{"formula": "Rb2LiAlH6", "sg": "Fm-3m", "xc": "rev-vdW-DF2", "unit cell volume (40 atoms) [Å³]": 518.4, "volume per atom [Å³]": 12.96}
{"formula": "Bi24PtSb7Se48", "sg": "Cm, #8", "xc": "r2SCAN+rVV10", "unit cell volume (Z = 2) [Å³]": 4662}
{"formula": "CoCN2 (cobalt carbodiimide)", "sg": "P63/mmc, #194", "xc": "rMS-RPBEl", "volume of the conventional unit cell [Å³]": 72.83, "number of formula units Z": 2}
{"formula": "gamma-Ge3N4", "sg": "Fd-3m", "xc": "SevenNet-l3i5 (machine-learned potential)", "unit cell volume [Å³]": 575.1, "number of formula units Z": 8, "volume per atom [Å³]": 10.27}
{"formula": "V2Ni3", "sg": "I4/mmm", "xc": "BEEF-vdW", "volume of the unit cell [Å³]": 117.9, "number of formula units Z": 2}
{"formula": "MgLi5", "sg": "P-62m, #189", "xc": "r²SCAN", "unit cell volume [Å³]": 124.0, "number of atoms in the cell": 6}
{"formula": "BiP (bismuth phosphide)", "sg": "R3m, #160", "xc": "GGA-PBEsol", "cell volume V (hexagonal axes, 6 atoms) [Å³]": 148.7}
{"formula": "V2W4O17", "sg": "C2/m, #12", "xc": "r²SCAN", "conventional cell volume (46 atoms) [Å³]": 713.9}
{"formula": "RbCN", "sg": "Pmmn, #59", "xc": "GGA-PBEsol", "unit cell volume (6 atoms) [Å³]": 153.8}
{"formula": "Mg2AgAuO4", "sg": "Cmmm, #65", "xc": "MS0", "unit cell volume (16 atoms) [Å³]": 188.6}
{"formula": "LaTi2CoPd", "sg": "I4mm, #107", "xc": "MS-B86bl", "cell volume [Å³]": 191.1, "number of atoms in the cell": 10}
{"formula": "RbMgBi", "sg": "P4/nmm, #129", "xc": "r²SCAN", "cell volume V [Å³]": 215.5, "number of formula units Z": 2}
{"formula": "WMoSe2Te2", "sg": "P3m1, #156", "xc": "MACE-MPA-0+D3(BJ) (machine-learned potential)", "conventional cell volume [Å³]": 135.0, "number of formula units Z": 1}
{"formula": "SrB2Br8", "sg": "C2/c", "xc": "r2SCAN+rVV10", "unit cell volume [Å³]": 1295, "number of atoms in the cell": 44}
{"formula": "MgScIrCu", "sg": "F-43m, #216", "xc": "HSE12s", "conventional cell volume (Z = 4) [Å³]": 256.4}
{"formula": "FeGe2 (iron digermanide)", "sg": "P42/mnm, #136", "xc": "LDA", "cell volume V (6 atoms) [Å³]": 95.11, "volume per atom [Å³]": 15.85}